Calculated properties

We ran DD-RSH-CAM on monoclinic In₂TlRbCl₄ in P2/m, monoclinic (+3.6% biaxial strain parallel to (010), zero out-of-plane strain) and found that its calculated bandgap energy is 4.06 eV.